Simulation summary

r2SCAN run on Bi1 C2 P1 Sc4 in P-6m2, no. 187 finished: ratio of absorption cross-section to particle volume for a small sphere suspended in water at wavelengths of 400 to 700 nm = 17 μm²/μm³, ratio of absorption cross-section to particle volume for a small sphere suspended in water at wavelengths of 700 to 1350 nm = 8.0 μm²/μm³
r2SCAN+U+rVV10 run on Br4 I2 K2 Mn1 in C2/m, no. 12 finished: magnetisation μ0M = 0.12 T, Fermi-level spin polarization = 100 %
r2SCAN+rVV10 run on S1 Se4 Sr5 in I4/mmm, no. 139 finished: linear pressure coefficient of Eg = -44.3 meV/GPa, calculated hydrostatic deformation potential of the gap (dE_g/dlnV) = 2.13 eV, calculated hydrostatic deformation potential of the lowest direct gap (dE/d ln V) = 2.06 eV, bulk modulus (K) = 48.0 GPa
r2SCAN run on Ca2RhAgN in P4/mmm finished: a-axis lattice constant = 5.024 Å, cell parameter along the c axis = 3.791 Å, theoretical density = 5.292 g/cm^3, average nearest-neighbor distance ⟨dNN⟩ = 2.392 Å, mean nearest-neighbour (NN) distance of rhodium for a coordination number of 2 = 1.896 Å
r2SCAN run on CaAuAl3 in I4mm finished: PDOS(EF) of calcium 3d orbitals per eV per atom of Ca = 0.29, PDOS(EF) of gold 5d orbitals per eV per atom of Au = 0.075, PDOS(EF) of aluminum 3p orbitals per eV per atom of Al = 0.37
optB86b-vdW run on Pb2 Te3 Tl2 in R-3m, no. 166 finished: ΔEf = -0.33 eV per atom
r2SCAN+rVV10 run on Ba2Ag2NpS5 in C2/m finished: conduction-band density-of-states effective mass = 4.8 m_e, effective density of states in the conduction band at 300 K = 2.7e+20 cm^-3, energy separation to the next conduction band of the same spin = 0.00 eV, energy offset to the CBM of the other spin channel = 0.76 eV, hole mass = 1.1 m_e, mh* (DOS) = 0.79 m_e
r2SCAN run on Ca3Ga3TaSi2O14 in P321 (remark: of the electrons alone, at long wavelengths) finished: refractive index = 1.81, optical anisotropy Δn = 0.0683
r2SCAN+rVV10 run on CsF(110)/polar orthorhombic ZrO2(110) interface finished: work per unit area to separate the interface into two free surfaces = 1.20 J m⁻², shortest interfacial contact distance = 2.09 Å, interfacial dipole = -1.68 eV
r2SCAN run on Sc4Zn2GaAl in R-3m finished: DOS(EF) = 0.61 per eV per atom
r2SCAN run on B1 Cr1 W1 in Pmma, no. 51 finished: ωp = 2.60 eV, root-mean-square Fermi velocity = 2.64 ×10⁵ m/s, ρ0 × λ = 21.4 ×10⁻¹⁶ Ω m², lowest free-carrier plasma energy = 2.04 eV, ωp,max = 3.04 eV, resistivity–mean free path product along the best axis = 16.9 ×10⁻¹⁶ Ω m²
r2SCAN+SOC run on La2ScTe2S2 in I4/mmm, neutral Te-on-S antisite, 35-atom cell finished: density of states within about 0.4 eV of the Fermi energy = 0.704 states/eV per atom
r2SCAN with HSE06 band edges run on wurtzite-derived Zn3WN4, Zn_i (remark: further charges may be stable) finished: FWHM at 300 K of the luminescence from hole capture by a centre of charge +1 = 0.47 eV
PBEsol, harmonic run on Ca1 Ni2 O4 in Pnma, no. 62 finished: lowest Γ-point optical phonon frequency (PBEsol, negative if imaginary) = 104 cm^-1, highest Γ-point phonon frequency without LO-TO splitting (PBEsol) = 576 cm^-1, min ωph(q) over cell-doubling q (PBEsol, < 0 if imaginary) = 60 cm^-1, largest imaginary phonon frequency from PBEsol (shown as negative, 0 if none) = 0 cm^-1, ω_max (PBEsol phonons) = 576 cm^-1, PBEsol mean phonon frequency ⟨ω⟩ = 340 cm^-1
r2SCAN run on Nb3 O10 Sr4 in I4/mmm, no. 139 finished: theoretical density = 5.61 g/cm^3, energy relative to competing phases = 11 meV atom⁻¹, cohesive energy Ec = 6.30 eV per atom, Fermi-level density of states = 0.24 per eV per atom
r2SCAN on a learned potential's paths run on theta-TaN, N vacancy hopping, path: the easiest finished: Em = 4.21 eV